Hf2TaMn3 (space group P63/mmc)
functional: DFT (r2SCAN)
modulus of rigidity (G): 72 GPa
E: 176 GPa

kieserite-type MgSeO$_4$·H$_2$O
functional: DFT (r2SCAN)
modulus of rigidity (G): 28.4 GPa
E: 71.8 GPa
Poisson's ratio: 0.27
ρ: 3.18 g/cm³
hydrostatic bulk modulus: 47.5 GPa
universal anisotropy: 0.75

Sn$_3$Pt$_2$IrY$_3$ (space group No. 189)
functional: DFT (r2SCAN)
modulus of rigidity (G): 53.3 GPa
E: 140 GPa
Poisson's ratio: 0.31
ρ: 10.4 g/cm³
hydrostatic bulk modulus: 123 GPa
universal anisotropy: 0.57

Ca$_2$Ba$_2$Sb$_2$O (space group No. 139)
functional: r²SCAN+rVV10
modulus of rigidity (G): 30 GPa
E: 73 GPa

Fe$_3$W$_2$P (space group No. 194)
functional: DFT (r2SCAN)
modulus of rigidity (G): 119 GPa
E: 307 GPa
Poisson's ratio: 0.29
ρ: 12.6 g/cm³
hydrostatic bulk modulus: 239 GPa
universal anisotropy: 0.09

HfY$_2$As$_3$ (space group No. 164)
functional: DFT (r2SCAN)
modulus of rigidity (G): 65.8 GPa
E: 161 GPa
Poisson's ratio: 0.22
ρ: 7.08 g/cm³
hydrostatic bulk modulus: 97.7 GPa
universal anisotropy: 0.67

V$_3$BiLa$_2$O$_{12}$ (space group No. 15)
functional: DFT (r2SCAN)
modulus of rigidity (G): 43 GPa
E: 115 GPa

Ag$_3$PO$_4$ (space group No. 161)
functional: DFT (r2SCAN)
modulus of rigidity (G): 12.3 GPa
E: 35.3 GPa
Poisson's ratio: 0.43
ρ: 6.36 g/cm³
hydrostatic bulk modulus: 80.8 GPa
universal anisotropy: 0.90
observed: Ag3PO4 (P-43n): density 6.37 g/cm³

La3IrIn5 (space group P-62m)
functional: DFT (r2SCAN)
modulus of rigidity (G): 38 GPa
E: 96 GPa

Cu3PSe2S2 (space group Pmn21)
functional: DFT (r2SCAN)
modulus of rigidity (G): 34.2 GPa
E: 89.7 GPa
Poisson's ratio: 0.31
ρ: 4.92 g/cm³
hydrostatic bulk modulus: 78.5 GPa
universal anisotropy: 0.26

GaYCaGeO$_6$ (space group No. 88)
functional: r²SCAN+rVV10
modulus of rigidity (G): 69 GPa
E: 179 GPa

Nb$_2$ScYGe$_2$ (space group No. 99)
functional: DFT (r2SCAN)
modulus of rigidity (G): 51.2 GPa
E: 133 GPa
Poisson's ratio: 0.30
ρ: 6.37 g/cm³
hydrostatic bulk modulus: 112 GPa
universal anisotropy: 3.6

NbTiBiO$_6$ (space group No. 33)
functional: DFT (r2SCAN)
modulus of rigidity (G): 78 GPa
E: 196 GPa

BiLiS$_2$ (space group No. 62)
functional: DFT (r2SCAN)
modulus of rigidity (G): 13 GPa
E: 35 GPa

Sr$_3$Li$_4$Si$_2$N$_6$ (space group No. 12)
functional: DFT (r2SCAN)
modulus of rigidity (G): 67.0 GPa
E: 164 GPa
Poisson's ratio: 0.22
ρ: 3.91 g/cm³
hydrostatic bulk modulus: 97.4 GPa
universal anisotropy: 0.29

ordered GaTe$_{0.25}$Se$_{0.75}$ (space group No. 186)
functional: r²SCAN+rVV10
modulus of rigidity (G): 19.1 GPa
E: 47.5 GPa
Poisson's ratio: 0.24
ρ: 5.15 g/cm³
hydrostatic bulk modulus: 25.7 GPa
universal anisotropy: 2.8

FeSi$_{64}$ (space group No. 215)
functional: DFT (r2SCAN)
modulus of rigidity (G): 67.2 GPa
E: 164 GPa
Poisson's ratio: 0.22
ρ: 2.38 g/cm³
hydrostatic bulk modulus: 97.5 GPa
universal anisotropy: 0.21

IrNi$_3$Si$_2$ (space group No. 26)
functional: DFT (r2SCAN)
modulus of rigidity (G): 76.7 GPa
E: 208 GPa
Poisson's ratio: 0.36
ρ: 10.2 g/cm³
hydrostatic bulk modulus: 237 GPa
universal anisotropy: 0.71

TaHoC$_2$ (space group No. 166)
functional: DFT (r2SCAN)
modulus of rigidity (G): 171 GPa
E: 409 GPa

ZnAu$_2$Cu (space group No. 123)
functional: DFT (r2SCAN)
modulus of rigidity (G): 27.1 GPa
E: 76.7 GPa
Poisson's ratio: 0.41
ρ: 14.4 g/cm³
hydrostatic bulk modulus: 146 GPa
universal anisotropy: 5.4

CoSbS$_3$ (space group No. 62)
functional: DFT (r2SCAN)
modulus of rigidity (G): 34.7 GPa
E: 84.4 GPa
Poisson's ratio: 0.22
ρ: 4.87 g/cm³
hydrostatic bulk modulus: 45.6 GPa
universal anisotropy: 1.1

Pt$_6$Y$_2$B (space group No. 166)
functional: DFT (r2SCAN)
modulus of rigidity (G): 45.0 GPa
E: 125 GPa
Poisson's ratio: 0.39
ρ: 15.3 g/cm³
hydrostatic bulk modulus: 189 GPa
universal anisotropy: 1.8

Be$_2$GeSiN$_4$ (space group No. 20)
functional: DFT (r2SCAN)
modulus of rigidity (G): 142 GPa
E: 349 GPa

Zr6PtPb (space group Pm-3)
functional: DFT (r2SCAN)
modulus of rigidity (G): 52 GPa
E: 136 GPa